Calculated properties

| compound | symmetry | case | functional | Seebeck coefficient at 900 K and a carrier concentration of 1e+18 cm⁻³ [uV/K] | Seebeck coefficient at 900 K and a carrier concentration of 1e+19 cm⁻³ [uV/K] | Seebeck coefficient at 900 K and a carrier concentration of 1e+20 cm⁻³ [uV/K] | Seebeck coefficient at 900 K and a carrier concentration of 1e+21 cm⁻³ [uV/K] |
|---|---|---|---|---|---|---|---|
| H26 Mg7 Sr6 | C2/m | electrons as charge carriers | HSE06 with spin–orbit coupling | -665 | -466 | -268 | -83 |
| Bi1 O1 Sb1 Sr4 | I4mm | holes | HSE06 with spin–orbit coupling | 565 | 371 | 189 | 60 |
| F8 Ge2 Sn1 | C2/m | holes | r2SCAN with spin–orbit coupling | 808 | 609 | 411 | 211 |
| Cu2 Mg1 S4 Si1 | I-42m | holes | HSE06 with spin–orbit coupling | 793 | 595 | 399 | 218 |